{"formula": "V4SiC2P", "sg": "P-6m2", "xc": "PET-OMAD-S (machine-learned potential)", "unit-cell volume (Z = 1) [Å³]": 87.36, "volume per atom [Å³]": 10.92}
{"formula": "AuAg", "sg": "C2/m", "xc": "r2SCAN", "unit-cell volume (Z = 2) [Å³]": 69.44}
{"formula": "KCaAs", "sg": "P4/nmm", "xc": "r2SCAN", "unit-cell volume [Å³]": 199.9, "number of formula units Z": 2}
{"formula": "ThCu2H2", "sg": "P6/mmm", "xc": "SevenNet-0 (machine-learned potential)", "unit-cell volume [Å³]": 61.88, "number of atoms in the cell": 5, "volume per atom [Å³]": 12.38}
{"formula": "ordered CeZnAl2Si0.5Ge0.5", "sg": "Amm2", "xc": "PET-OMat-S (machine-learned potential)", "unit-cell volume (20 atoms) [Å³]": 383.3, "volume per atom [Å³]": 19.16}
{"formula": "rock salt chromium monocarbide", "xc": "r2SCAN", "unit-cell volume (Z = 4) [Å³]": 70.77, "volume per atom [Å³]": 8.846}
{"formula": "NaCuF3 (sodium trifluorocuprate)", "sg": "Ibam", "xc": "r2SCAN", "unit-cell volume (20 atoms) [Å³]": 240.4}
{"formula": "Sr2Y2CuAgSe6", "sg": "Amm2", "xc": "PBEsol", "unit-cell volume (24 atoms) [Å³]": 577.5}
{"formula": "Ga4In2N4SbP", "sg": "Cm", "xc": "r2SCAN", "unit-cell volume (Z = 2) [Å³]": 384.9}
{"formula": "Cd2HfSnO6", "sg": "C2/m", "xc": "vdW-DF-cx", "unit-cell volume [Å³]": 252.8, "number of formula units Z": 2, "volume per atom [Å³]": 12.64}
{"formula": "RbKCaO2", "sg": "I4mm", "xc": "LDA", "unit-cell volume [Å³]": 225.9, "number of atoms in the cell": 10}
{"formula": "GeSiO4", "sg": "Pc", "xc": "PET-OMAD-S (machine-learned potential)", "unit-cell volume [Å³]": 183.1, "number of formula units Z": 2}